{"formula": "rock salt CeN", "xc": "DFT (PBEsol)", "volume of the unit cell (Z = 4) [Å³]": 124.1, "volume per atom [Å³]": 15.52}